First-principles data

r2SCAN+rVV10 gives La4AsN2Te2 [No. 12] a closest La–N contact distance of 2.22 Å, a closest La–As contact distance of 3.02 Å and a closest La–Te contact distance of 3.44 Å.